Simulation summary

BeHgGe2P4 [Fmm2] by PET-MAD-S 1.6 (machine-learned potential) → total-energy difference E − E(ordered I-4) 4.195 meV per atom